Calculated properties

Formula, Space group, System, Method, Remark, Result, measured
CsTlSe2, No. 140, -, r2SCAN+rVV10, -, O2 mass uptake (step 1) 4.4 %, -
AgAl, No. 164, -, SevenNet-l3i5 (machine-learned potential), without LO-TO splitting, maximum zone-center phonon frequency (no LO-TO splitting) 284 cm-1, -
MgMoB4, No. 191, -, r2SCAN, -, theoretical density 5.00 g/cm3; cohesive energy 5.67 eV atom⁻¹; DOS(E_F) 0.16 per eV per atom, -
D022 TiAl3, I4/mmm, at 6 GPa, r2SCAN, -, phonon contribution to the basal-plane electrical resistivity at room temperature 8.059 uOhm cm; c-axis ρ_e-ph at room temperature 8.713 uOhm cm; electron-phonon coupling strength λ 0.156; electron mean free path (EMFP) at room temperature 18.01 nm, "TiAl3 (I4/mmm): resistivity 20 μΩ cm (film, approximate value)"
Cd2MgS2Se, No. 119, -, PBE0@PBE, -, calculated smallest valence-to-conduction band gap at the same k-point 3.010 eV, -
Ga4Al2N3P3, Cm, -1.5% biaxial strain in the (100) plane, PBEsol, -, longest Ga–neighbour distance in the first coordination sphere 2.357 Å; ε_⊥ (normal to the (100) plane) 1.254 %, -
TiWRe2, No. 225, -, r2SCAN, -, width of the hyperbolic energy window 0.00 eV; C* value in CIELAB colour space 4; lightness L* 79; a* 3; color coordinate b* 2; minimum plasma energy over polarizations 3.93 eV, -
Sc2OsIr, No. 123, -, r2SCAN, -, theoretical density 11.91 g/cm3; cohesive energy 6.59 eV atom⁻¹; DOS(E_F) 0.54 per eV per atom, -
AgCu2Al, No. 164, -, r2SCAN, -, volume 13.9 Å^3/atom, -
Na5AuAs2, R-3m, -, DD-RSH-CAM with spin-orbit coupling, -, calculated bandgap energy 1.08 eV, -
YSbSe, No. 129, -, "r2SCAN, from the optical spectrum", -, free-carrier plasma energy 4.78 eV, -
RbPt4Tl, Cmmm, -, r2SCAN, -, E_f -0.17 eV atom⁻¹, -